crystal & symmetry & functional & result \\
\hline
Ti5MoN6 & I4/mmm & MACE-MPA-0 (machine-learned potential) & volume of the unit cell (24 atoms) 281.4 Å³ \\
KGaSnO4 & P63 & DFT (PBEsol) & cell volume V 251.2 Å³; number of atoms in the cell 14; volume per atom 17.94 Å³ \\
Ag3PbSI3 & R3m & r2SCAN meta-GGA & cell volume (hexagonal axes, 24 atoms) 764.9 Å³; volume per atom 31.87 Å³ \\
TiGeO4 & Pnc2 & SevenNet-0 (machine-learned potential) & unit cell volume 120.1 Å³; number of atoms in the cell 12; volume per atom 10.01 Å³ \\
La3Ti4O12 & Pnma & r2SCAN meta-GGA & cell volume (76 atoms) 936.3 Å³ \\
TaNbN & Cm & DFT (PBEsol) & unit cell volume 236.6 Å³; number of atoms in the cell 18; volume per atom 13.15 Å³ \\
AgMg(SO4)2 & C2/m & r2SCAN meta-GGA & volume of the unit cell 294.5 Å³; number of formula units Z 2; volume per atom 12.27 Å³ \\
Sr2SeI2 & P-3m1 & vdW-DF2 & unit cell volume (Z = 1) 209.6 Å³ \\
EuLuSe2 & R-3m & r2SCAN meta-GGA & cell volume V (hexagonal axes) 298.0 Å³; number of formula units Z 3; volume per atom 24.83 Å³ \\
Al6GaSb3As4 & R3m & r2SCAN+SOC & unit cell volume (hexagonal axes) 1075 Å³; number of formula units Z 3 \\
InVAs2Cl2 & Amm2 & PBE+D3(BJ) & cell volume 300.3 Å³; number of formula units Z 2 \\
Ba2CdN2 & I4/mmm & r2SCAN meta-GGA & unit-cell volume 241.1 Å³; number of atoms in the cell 10; volume per atom 24.11 Å³ \\